crystal, space group, theory, result
Sr6SnPbO2, "Fm-3m, No. 225", DFT-PBEsol, cell volume V (Z = 4) 1069 Å³
Zr2CuBi3, "P-4m2, No. 115", DFT-r2SCAN, cell volume V (Z = 1) 143.7 Å³
Ca2PtPd, "P4/mmm, No. 123", DFT-HSE06, cell volume 85.61 Å³; number of atoms in the cell 4
Ba2LaAcO4I2, "Amm2, No. 38", DFT-HSE06, unit cell volume 537.6 Å³; number of atoms in the cell 20; volume per atom 26.88 Å³
C6H10Cl4CuN8, "P21/c, No. 14", r2SCAN+rVV10, unit cell volume (Z = 2) 642.1 Å³
Ga2BiSb, I-42d, r2SCAN+rVV10, unit cell volume (Z = 4) 478.7 Å³; volume per atom 29.92 Å³
Hf4Se7S, "Cm, No. 8", BEEF-vdW, cell volume 656.8 Å³; number of atoms in the cell 24; volume per atom 27.37 Å³
ilmenite-type MnCoO3, -, PBE+U, "conventional cell volume (hexagonal axes, Z = 6) 301.3 Å³; volume per atom 10.04 Å³"
indium metaphosphate (InP3O9), "Cc, No. 9", DFT-PBE, unit cell volume (Z = 4) 720.2 Å³; volume per atom 13.85 Å³
Hf3TiB4, "Cmmm, No. 65", SevenNet-l3i5 (machine-learned potential), cell volume (16 atoms) 215.8 Å³
MgZn2Se2Te, "P3m1, No. 156", DFT-r2SCAN, unit cell volume (6 atoms) 155.7 Å³; volume per atom 25.95 Å³
LuCo3, "R-3m, No. 166", vdW-DF2, conventional cell volume (hexagonal axes) 540.7 Å³; number of formula units Z 9
Cs2ZnHfS4, "Fddd, No. 70", r2SCAN+rVV10, volume of the unit cell (Z = 8) 2036 Å³
Bi3ScO6, "R-3, No. 148", DFT-PBEsol, "conventional cell volume (hexagonal axes, Z = 6) 939.1 Å³"
Hf3TaC4, "Pm-3m, No. 221", DFT-PBEsol, unit cell volume (8 atoms) 94.67 Å³
CaNi2As2, "I4/mmm, No. 139", DFT-r2SCAN, unit-cell volume 163.3 Å³; number of atoms in the cell 10
TiWO5, "Pmn21, No. 31", DFT-r2SCAN, unit cell volume (Z = 2) 184.2 Å³
Ca2AlTaO6, "R-3, No. 148", DFT-HSE06, "unit cell volume (hexagonal axes, 30 atoms) 333.0 Å³"
MgFe3O5, Cmcm, r2SCAN+U, unit cell volume (36 atoms) 358.9 Å³
Ge2SeS, P21/m, r2SCAN+rVV10, unit cell volume 178.9 Å³; number of atoms in the cell 8; volume per atom 22.36 Å³
Cu2SiO4, "I41/amd, No. 141", DFT-PBE, cell volume V 323.3 Å³; number of formula units Z 4
NaCaSb, "F-43m, No. 216", SCAN, unit-cell volume (12 atoms) 395.9 Å³
marcasite-type iron diselenide, -, PET-MAD-S 1.6 (machine-learned potential), unit-cell volume 99.24 Å³; number of atoms in the cell 6; volume per atom 16.54 Å³
gamma′-Fe3PdN, -, PET-OMat-S (machine-learned potential), unit-cell volume (Z = 1) 58.04 Å³; volume per atom 11.61 Å³
CaInCrF6, "P312, No. 149", DFT-r2SCAN, unit-cell volume (9 atoms) 157.1 Å³
BaSnS3, "Pnma, No. 62", DFT-PBEsol, volume of the unit cell 478.0 Å³; number of formula units Z 4
Li5AgV2S6Se2, "Cm, No. 8", DFT (LDA), cell volume (Z = 2) 780.7 Å³; volume per atom 24.40 Å³
Ga2AlAsSb2, "F222, No. 22", DFT-PBEsol, cell volume V 513.8 Å³; number of formula units Z 4; volume per atom 21.41 Å³
Gd2Fe3Ni7, P2/m, DFT-r2SCAN, unit cell volume 167.5 Å³; number of formula units Z 1
dolomite-type MgSn(BO3)2, -, DFT-HSE06, "conventional cell volume (hexagonal axes, Z = 3) 287.7 Å³"
Mg3PtPd2, "P4/mmm, No. 123", DFT-r2SCAN, cell volume V 93.46 Å³; number of formula units Z 1; volume per atom 15.58 Å³
MgYAu2Ga2, "P-3m1, No. 164", DFT-PBEsol, volume of the conventional unit cell (6 atoms) 112.7 Å³